Computed values

Compound & Space group & Theory & Result \\
\hline
tetragonal ZnPdF₄ & I4₁md & r²SCAN & unit cell volume 307.2 Å³; number of formula units Z 4 \\
tetragonal ordered Rb₀.₅K₁.₅O & P4/nmm & r²SCAN & cell volume V 270.5 Å³; number of atoms in the cell 12 \\
Bi2SO6 & C2/c & PBEsol & volume of the conventional unit cell 466.4 Å³; number of formula units Z 4 \\
PdCu8 & I4/mmm & PBEsol & unit-cell volume 211.4 Å³; number of formula units Z 2; volume per atom 11.74 Å³ \\
triclinic Bi₆ZrO₁₂ & P1 & HSE06 & volume of the conventional unit cell 285.6 Å³; number of formula units Z 1 \\
SnSiO4 & I41/a & PBEsol & unit cell volume (24 atoms) 244.9 Å³; volume per atom 10.20 Å³ \\
cubic MnW₃ & Fm3̄m & SevenNet-0 (machine-learned potential) & cell volume (16 atoms) 246.0 Å³ \\
Zn3Te2Se & Cc & r²SCAN & unit cell volume 636.2 Å³; number of atoms in the cell 24; volume per atom 26.51 Å³ \\
triclinic Na₄PoO₅ & P1̄ & r²SCAN & unit cell volume (20 atoms) 256.6 Å³; volume per atom 12.83 Å³ \\
triclinic GaPSSe₃ & P1 & PET-OMat-S+D3(BJ) (machine-learned potential) & volume of the unit cell (Z = 1) 145.5 Å³ \\
triclinic La₄Zr₃O₁₂ & P1̄ & r²SCAN & cell volume (38 atoms) 562.0 Å³ \\
triclinic Sr₅Ti₅O₁₃ & P1̄ & r2SCAN+U & unit cell volume (Z = 1) 303.1 Å³ \\
zinc telluride & - & B3LYP & volume of the conventional unit cell 244.2 Å³; number of atoms in the cell 8; volume per atom 30.52 Å³ \\
tetragonal Ta₂Ni₄Al₃Ge₃ & I4/mmm & HSE06 & unit cell volume (Z = 2) 320.7 Å³; volume per atom 13.36 Å³ \\
Si3CGe2 & P3m1 & GFN1-xTB (tight binding) & conventional cell volume (Z = 1) 113.3 Å³ \\
cubic CuScTe₂ & Fd3̄m & HSE06 & unit cell volume 1811 Å³; number of atoms in the cell 64; volume per atom 28.29 Å³ \\
Ti2W3C2N3 & P3m1 & HSE06 & volume of the conventional unit cell 100.3 Å³; number of formula units Z 1 \\
triclinic TlInSi₂Se₆ & P1 & r2SCAN+rVV10 & cell volume V (Z = 2) 547.6 Å³; volume per atom 27.38 Å³ \\
PbSiGeC & R3m & PBE & cell volume (hexagonal axes, 12 atoms) 246.7 Å³ \\
Li3Ag2HgAt6 & P31m & N12 & cell volume V (Z = 1) 470.1 Å³; volume per atom 39.18 Å³ \\
TiZrN2 & P4/mmm & PBE & cell volume 44.07 Å³; number of formula units Z 1 \\
TiSiO4 & Cmmm & WC & volume of the conventional unit cell (Z = 2) 110.1 Å³; volume per atom 9.171 Å³ \\
monoclinic CoCu₃Au₄In₄ & P2/m & PET-OMat-S (machine-learned potential) & unit cell volume 233.2 Å³; number of atoms in the cell 12 \\
Zr3SnO8 & R-3 & PBEsol & cell volume V (hexagonal axes, Z = 3) 413.6 Å³ \\
monoclinic WVTe₄ & Cm & r2SCAN+rVV10 & conventional cell volume 299.0 Å³; number of atoms in the cell 12 \\
GaSeCl & Pmn21 & r2SCAN+rVV10 & volume of the conventional unit cell 153.8 Å³; number of formula units Z 2 \\
RbTlBi2O4 & C2 & PBE & unit-cell volume (16 atoms) 369.2 Å³ \\
La2Se3 & R-3c & r2SCAN+rVV10 & unit cell volume (hexagonal axes) 995.7 Å³; number of atoms in the cell 30 \\
MnFe4Ni5 & P4/m & MEAM (force field) & cell volume (10 atoms) 115.4 Å³ \\
tetragonal SrAuSi₃ & I4mm & rev-vdW-DF2 & unit-cell volume 194.9 Å³; number of formula units Z 2 \\
monoclinic Au₂GaSe₃ & Cc & MACE-MPA-0 (machine-learned potential) & unit cell volume 625.2 Å³; number of atoms in the cell 24; volume per atom 26.05 Å³ \\
cubic InSn & Pm3̄m & vdW-DF3-opt2 & unit cell volume (Z = 1) 53.92 Å³; volume per atom 26.96 Å³ \\